DFT results

Mn₃PtO₈ [#166] (for T = 300 K) was studied in r2SCAN+U+rVV10, where its lattice thermal conductivity equals 61 W/m-K, its isotopically pure lattice thermal conductivity equals 61 W/m-K, its lattice thermal conductivity of a polycrystal with 100 nm grains equals 26 W/m-K, its lattice thermal diffusivity (D_lat) equals 23 mm²/s, its constant-volume heat capacity equals 2.66 MJ/(m³ K) and its Cv-weighted anharmonic phonon linewidth as % of frequency equals 0.33.
In₂GeIBrCl₂ [#107] was studied in r2SCAN+rVV10, where its energy separation between the two highest valence bands equals 1.68 eV.
Within r2SCAN+rVV10, Pb2CdSnCl8 [P2/m] is found to have an effective mass of electrons of 0.78 m_0.
Ni6RhPt5 [Immm] was studied in r²SCAN, where its mean Bader atomic volume of nickel equals 9.9 Å³, its mean Bader atomic volume of rhodium equals 14.3 Å³ and its mean Bader atomic volume of platinum equals 16.4 Å³.
NaSmCoWO₆ [#4] was studied in r2SCAN+U, where its E(VB) − E(VB−1) in the spin channel of the valence-band maximum equals 0.00 eV.
Ag₂LaInSi [#107] was studied in PBEsol, where its softest optical mode frequency at q = 0 (negative if unstable) equals 62.84 1/cm, its phonon-limited basal-plane resistivity at 300 K equals 20.80 micro-ohm cm, its phonon-induced electrical resistivity in the c direction at 300 K equals 13.78 micro-ohm cm, its electron-phonon coupling constant λ equals 0.333 and its electron mean free path λ (300 K) equals 9.956 nm.
Within r2SCAN+rVV10, NaSmTe₂ [#166] (for T = 300 K) is found to have a median free path ℓ of the phonons that carry heat of 17 nm, a median speed of heat-carrying phonons of 1.4 km/s and a median τ of heat-carrying phonons of 12 ps.
Within r²SCAN, La4AgAl [P21/m] is found to have an elastic constant C55 of 7.4 GPa, an elastic constant C66 of 19.0 GPa, an elastic constant C15 of 9.1 GPa and an elastic constant C35 of -4.8 GPa.
Hf₃Mn₈Al [#8] was studied in r²SCAN, where its density of states at the Fermi level equals 0.69 per eV per atom.
Within r²SCAN, Tm₂MgGe₂ (3 0 1) [#127] is found to have a WF of 3.7 eV.
Within r²SCAN, Li₃PbF₇ [#8] is found to have an EFG tensor eigenvalue Vzz for Pb of -8.47 ×10²¹ V/m² and a Pb-site field-gradient asymmetry parameter of 0.89.
Within r²SCAN, SrAu5Ga2 [Immm] is found to have an intensity reflection coefficient at 450 nm of 64 %, an intensity reflection coefficient at 550 nm of 71 %, an intensity reflection coefficient at 633 nm of 71 % and an intensity reflection coefficient at 650 nm of 71 %.
Within HSE06 + SOC, conduction-band electrons in Sr₄OF₆ [#137] is found to have a S (300 K, doping 1e+18 cm⁻³) of -416 μV K⁻¹, a S (300 K, doping 1e+19 cm⁻³) of -224 μV K⁻¹ and a S (300 K, doping 1e+20 cm⁻³) of -74 μV K⁻¹.
Li2W4O8I3Br7 [P-1] was studied in r²SCAN, where its mass density equals 5.12 g/cm³, its formation energy with respect to competing phases equals 24 meV atom⁻¹ and its cohesive energy per atom equals 4.45 eV per atom.
AgMgGaSe₃ [#8] was studied in r2SCAN + SOC (remark: The undoped crystal's own electrons and holes change the coefficient by 10 μV/K or more up to 10¹⁹ per cm³ at 900 K, and the second set's often at heavier doping and lower temperature too. Those values hang on the gap, and on giving electrons and holes the same relaxation time. r2SCAN usually makes a gap too narrow. HSE06 gives these bands a gap of 1.30 eV), where its intrinsic Seebeck coefficient at 600 K equals -404 μV K⁻¹ and its intrinsic Seebeck coefficient at 900 K equals -271 μV K⁻¹.
Within HSE06, mercury on the copper site in Cu₂HgSnTe₄ [#121] (remark: further charges may be stable) is found to have a (0/+) donor level above the valence band of 0.39 eV and a (0/+) donor level below the conduction band of 0.00 eV.
Within r²SCAN, La₂Pd₄GaAl₃ [#115] is found to have a λ_dip (reflectance) of 390 nm and a R at the reflectance dip of 32 %.
CaAgScS₃ [#11] was studied in r²SCAN, where its αe equals 1.71, its electron polaron stabilization energy equals 58 meV, its effective mass of the electron polaron equals 0.83 m_0, its hole Fröhlich parameter αh equals 1.77, its binding energy of the hole polaron equals 60 meV and its polaronic hole mass equals 0.86 m_0.
MnHf4N5 [I4/m] was studied in r²SCAN, where its mean net atomic charge of Mn from Bader analysis equals 1.25 e, its mean net atomic charge of Hf from Bader analysis equals 2.13 e and its mean net atomic charge of N from Bader analysis equals -1.96 e.
Sc₂Co₃Ge (101̄1) [#194] was studied in r²SCAN, where its WF equals 3.3 eV.
TiAuIn₂ [#123] ([001] axis strained uniaxially by -3.6%) was studied in rev-vdW-DF2, where its softest optical mode frequency at q = 0 (negative if unstable) equals 40.77 1/cm.
Within HSE06+D3, WSe₂ [#194] is found to have an E_form of -0.6 eV per atom. Experimentally, WSe2 (P63/mmc) has a formation enthalpy of -185.5 kJ/mol, or -0.6409 eV/atom (powder, 298.15 K, fluorine combustion calorimetry).
The (01-18) surface of NaGa2As2 [R-3m] was studied in r²SCAN, where its surface formation energy equals 0.4 J m-2.
CrMnRu2 [Amm2] was studied in r²SCAN, where its elastic constant C11 equals 325 GPa, its elastic constant C12 equals 120 GPa, its elastic constant C13 equals 106 GPa, its elastic constant C22 equals 397 GPa, its elastic constant C23 equals 82.2 GPa and its elastic constant C33 equals 311 GPa.